DFT results

Fe₆GaAl₅ [Cmmm] was studied in r²SCAN, where its calculated energy band gap equals 0.00 eV.
The neutral oxygen interstitial (Oᵢ) in Ca₃SnSe₄ [Cmmm] (32-atom supercell) was studied in r²SCAN, where its largest atomic shift in the host crystal equals 0.488 Å.
Within r²SCAN, Ba₄NbAs₄ [P4₂/nmc] is found to have a mean combined spin moment of each Nb atom and the polarization it induces of 0.91 μB.
A substitutional nitrogen impurity at the selenium site (N_Se) in ordered Sr₀.₅Ca₀.₅Se [P4/nmm] (Wyckoff position 2c at (0.25, 0.25, 0.87), growth conditions giving the defect its lowest formation energy) was studied in r2SCAN+rVV10 with HSE06 band edges (remark: further charges may be stable), where its E_form (EF at midgap) equals 1.84 eV.
Within r2SCAN+rVV10, Ba2AgP [R3m] is found to have a ΔHf of -0.75 eV per atom.
Ni2Pd [Fd-3m] was studied in r²SCAN, where its ε2^inter(0.5 eV) equals 119, its ε2^inter(0.75 eV) equals 52, its ε2^inter(1 eV) equals 33, its ε2^inter(1.25 eV) equals 36, its ε2^inter(1.5 eV) equals 27 and its ε2^inter(2 eV) equals 23.
Fe10CoPd [C2/m] (+2% uniaxial strain along [010]) was studied in PET-OMat-S (machine-learned potential), where its energy relative to the unstrained structure equals 1.670 meV per atom and its uniaxial stress (tension positive) equals 2.216 GPa.
Within r²SCAN, NaLi₃GeO₄ [I4₁/a] is found to have a modulus of rigidity (G) of 34.0 GPa, a Young's modulus of 86.9 GPa, a Poisson coefficient of 0.28, a ρ of 3.10 g/cm^3, a hydrostatic bulk modulus of 64.9 GPa and a universal anisotropy factor AU of 0.75.
Li7NbO6 [P1] was studied in HSE06, where its calculated energy band gap equals 5.51 eV.
γ′-TiCo₃ (-1.2% (110) biaxial strain) was studied in MEAM (force field), where its wavenumber of the lowest-lying optical phonon at the Brillouin zone centre (negative if imaginary) equals 174.5 cm^-1.
Within r2SCAN + SOC, BaZnSbF [P4/nmm] (remark: The undoped crystal's own electrons and holes change the coefficient by 10 μV/K or more up to 10²⁰ per cm³ at 300 K, up to 10²⁰ at 600 K and up to 10²¹ at 900 K, and the second set's often at heavier doping and lower temperature too. Those values, of which some even have their sign reversed, hang on the overlap, and on giving electrons and holes the same relaxation time. r2SCAN can close a real gap) is found to have a σa/τ (undoped, 300 K) of 28 ×10¹⁸ per Ω m s, a σa/τ (undoped, 600 K) of 36 ×10¹⁸ per Ω m s and a σa/τ (undoped, 900 K) of 42 ×10¹⁸ per Ω m s.
Within r²SCAN, BaCaMgAu₂ [I4̄m2] is found to have an EFG Vzz (Ba) of 5.56 ×10²¹ V/m², a Ba-site field-gradient asymmetry parameter of 0.00, an abs(CQ) for Ba of 31.7 MHz, a highest Ba NQR frequency of 15.9 MHz, an EFG Vzz (Ca) of 1.67 ×10²¹ V/m² and a Ca-site field-gradient asymmetry parameter of 0.00.
BaCu(SO4)2 [P-1] was studied in r2SCAN+U, where its first-neighbor distance r(S–O) equals 1.46 Å, its first-neighbor distance r(Cu–O) equals 1.99 Å and its first-neighbor distance r(Ba–O) equals 2.85 Å.
The (100) surface of Cs₃Al₃OSe₄S [P1̄] was studied in r²SCAN, where its specific surface energy equals 0.09 J/m2.
Within PET-MAD-S 1.6 (machine-learned potential), MgZrCuZn [F4̄3m] is found to have a ΔHf of -0.24 eV per atom.
Within r²SCAN, a neutral N vacancy in wurtzite AlN [P63mc] (N-rich) is found to have a formation energy before geometry optimization of 6.88 eV and a Δμ_tot of 1 μB.
amorphous tin indium gallium oxide (In/(Sn+In+Ga) = 0.39, Ga/(Sn+In+Ga) = 0.17) was studied in r2SCAN+rVV10 (remark: a learned potential made the glass), where its average Z*(Ga) equals 3.00 e, its average Z*(In) equals 3.32 e, its average Z*(O) equals -2.08 e and its average Z*(Sn) equals 4.03 e.
Within r2SCAN+rVV10, C5H6AgClN2O4 [P-1] is found to have a hole effective mass at 12° from [111] of 1.6 m0, an effective mass of holes at 14° to the a-axis of 9.9 m0 and a hole effective mass at 10° from [11̄1] of 24 m0.
Within r²SCAN, Ta₆Fe₅Co [Immm] is found to have a ΔHf of -0.07 eV per atom.
Within rVV10, SnBi₂Se₂Te₂ [R3m] (+1.6% equibiaxial strain in (0001), other strain components zero) is found to have a wavenumber of the lowest-lying optical phonon at the Brillouin zone centre (negative if imaginary) of 26.75 cm^-1.
NiSbO₂ [R3̄m] was studied in r2SCAN+U, where its first-neighbor distance r(Sb–O) equals 2.04 Å and its first-neighbor distance r(Ni–O) equals 2.08 Å.
Within r2SCAN+rVV10 shifted to the HSE06 gap, MnH₂S₂ [C2/m] is found to have a static refractive index n(0) of 2.98, an electronic dielectric constant of 8.87, a real part of the complex refractive index at 589 nm of 3.04, a static electronic birefringence of 0.900, a Δn(589 nm) of 1.067 and a direct optical absorption onset E_onset at 1 μm⁻¹ of 1.43 eV.
Within r²SCAN, CrZn3 [I4/mmm] is found to have an EFG Vzz (Cr) of 0.38 ×10²¹ V/m², a Cr-site field-gradient asymmetry parameter of 0.00, an abs(CQ) for Cr of 1.38 MHz and a highest Cr NQR frequency of 0.690 MHz.
ZnTeO₄ [C2/c] was studied in HSE06, where its calculated energy band gap equals 3.46 eV.
Within r²SCAN, Pd₈Ge₂S [C2/m] is found to have a reflectivity (450 nm) of 49 %, a reflectivity (550 nm) of 52 %, a reflectivity (633 nm) of 54 % and a reflectivity (650 nm) of 54 %.
Within r²SCAN, C38-type MnAlGe (calculated at 300 K) is found to have a phonon frequency below which 50% of the heat is carried of 81 cm^-1 and a phonon frequency below which 90% of the heat is carried of 209 cm^-1.
CaCoS2O8 [C2/m] was studied in HSE06, where its calculated energy band gap equals 4.97 eV.
Cu₃O₂(SO₄) [P2₁] was studied in r²SCAN, where its calculated energy band gap equals 0.56 eV.
Within r²SCAN, the (010) surface of RbLuZnSe₃ [Cmcm] is found to have a surface ionization potential of 2.96 eV.
Ta₅Si₃(211) grown on TaP(103) was studied in r2SCAN+rVV10, where its interfacial work of separation equals 3.40 J/m2, its minimum interfacial distance equals 2.29 Å and its V_CPD equals -0.51 eV.
Within r²SCAN, Ta₂Pt₃S₈ [Pbam] is found to have an elastic stiffness constant C11 of 40.8 GPa, an elastic stiffness constant C12 of 15.7 GPa, an elastic stiffness constant C13 of 10.7 GPa, an elastic stiffness constant C22 of 56.1 GPa, an elastic stiffness constant C23 of 13.6 GPa and an elastic stiffness constant C33 of 172 GPa.
TiVS4 [P2/m] (on the lattice of HfVS4) was studied in rVV10, where its wavenumber of the lowest-lying optical phonon at the Brillouin zone centre (negative if imaginary) equals -98.79 cm^-1.